Calculated properties

Calculations on CuNaS [P6₃/mmc] with PET-OMAD-S (machine-learned potential) yield a unit cell volume (Z = 2) of 105.9 Å³.
Calculations on L10 FePt [P4/mmm] with PET-OMat-S (machine-learned potential) (remark: not the ground state) yield a cell volume of 27.97 Å³ and a number of atoms in the cell of 2.
With r2SCAN, we obtain for Mg₄S₂Te₃Zn [Imm2] a unit cell volume of 559.0 Å³ and a number of formula units Z of 2.
With PBEsol, we obtain for Al₆ScZr₂ [P6/mmm] a volume of the conventional unit cell of 159.6 Å³ and a number of atoms in the cell of 9.
With LDA, we obtain for Ni2Ge [Pnma] a cell volume of 133.2 Å³ and a number of atoms in the cell of 12.
With PBE, we obtain for S₄SnW [Imma] a unit cell volume of 571.3 Å³, a number of atoms in the cell of 24 and a volume per atom of 23.80 Å³.
With r²SCAN+rVV10, we obtain for CuNb2Se4 [P3m1] a conventional cell volume (7 atoms) of 142.0 Å³.
With r2SCAN, we obtain for As₈Ca₃Ga₄Sr₃ [C2] a cell volume V of 925.6 Å³ and a number of formula units Z of 2.
With PBE, we obtain for Cl₃CsHg [P3₂21] a unit cell volume of 532.2 Å³ and a number of atoms in the cell of 15.
Calculations on AsBaRb [P6₃/mmc] with r2SCAN yield a unit cell volume (Z = 2) of 208.9 Å³.
With PBEsol, we obtain for N₂Sr₃ [C2/m] a cell volume V of 621.0 Å³, a number of atoms in the cell of 30 and a volume per atom of 20.70 Å³.
Calculations on AgCd₂Sc [Fm3̄m] with r2SCAN yield a unit cell volume (Z = 4) of 314.6 Å³.
With SevenNet-0 (machine-learned potential), we obtain for CaLaPTe [R3m] a unit cell volume (hexagonal axes) of 361.4 Å³ and a number of atoms in the cell of 12.
With SevenNet-0 (machine-learned potential), we obtain for O₆Pb₂ScTa [Pmm2] a conventional cell volume (Z = 1) of 142.1 Å³.
Calculations on In₂Sr [P6/mmm] with PBEsol yield a unit cell volume of 86.47 Å³ and a number of atoms in the cell of 3.
Calculations on AgBiBr₆Li₂ [R3] with r2SCAN yield a cell volume V (hexagonal axes, 30 atoms) of 827.0 Å³.
With r²SCAN+U, we obtain for Cr2F5 [C2/m] a cell volume V of 398.7 Å³, a number of formula units Z of 4 and a volume per atom of 14.24 Å³.
Calculations on Ga₈La₃Pt₃ [C2/m] with r2SCAN yield a unit-cell volume of 548.5 Å³ and a number of formula units Z of 2.
Calculations on Hf₃PdSb₂Zr₃ [P6̄2m] with mBEEF yield a cell volume of 189.1 Å³ and a number of formula units Z of 1.
Calculations on MnOsZr [Imma] with r2SCAN yield a unit-cell volume (12 atoms) of 196.1 Å³.
With r2SCAN, we obtain for CuF₅KLi₂ [Amm2] a volume of the conventional unit cell (18 atoms) of 206.5 Å³ and a volume per atom of 11.47 Å³.
With BLYP, we obtain for CaOsS₃ [I4/mcm] a volume of the unit cell of 413.5 Å³ and a number of formula units Z of 4.
Calculations on AuMgPdPt [Pmmm] with LDA yield a cell volume V of 60.60 Å³ and a number of atoms in the cell of 4.
Calculations on Cs3Rb4GdO5 [P1] with r2SCAN yield a unit cell volume (13 atoms) of 346.8 Å³.
With r2SCAN, we obtain for A15 Zr3Au [Pm-3n] a cell volume (8 atoms) of 167.1 Å³.
Calculations on PbMg2Se2Te [P3m1] with rMS-RPBEl yield a unit cell volume (Z = 1) of 153.9 Å³ and a volume per atom of 25.64 Å³.
Calculations on C₂NTi₃ [Immm] with r2SCAN yield a unit cell volume of 118.8 Å³ and a number of formula units Z of 2.
Calculations on Ca2RhAl3 [R-3m] with r2SCAN yield a cell volume V (hexagonal axes, 18 atoms) of 352.5 Å³.
Calculations on Cu₄RuTa [F4̄3m] with r2SCAN yield a cell volume V (24 atoms) of 301.0 Å³ and a volume per atom of 12.54 Å³.
Calculations on ordered Ga₀.₈In₀.₂N [Immm] with PET-OMat-S (machine-learned potential) yield a cell volume (20 atoms) of 209.7 Å³.
With PBEsol, we obtain for PtNiGeSi [Pm] a unit-cell volume (8 atoms) of 112.0 Å³ and a volume per atom of 14.00 Å³.
With PET-OMAD-S (machine-learned potential), we obtain for Y2CuIn [Fm-3m] a unit cell volume of 372.5 Å³ and a number of atoms in the cell of 16.